Calculated properties

r2SCAN+U run on Tl3NiMn2Cl9 in P-3m1 finished: magnetic moment = 0.00 μB/formula unit